Simulation summary

evGW0 from r2SCAN predicts that Li3O3Y in Pm-3m has a least direct gap by evGW0 of 4.57 eV.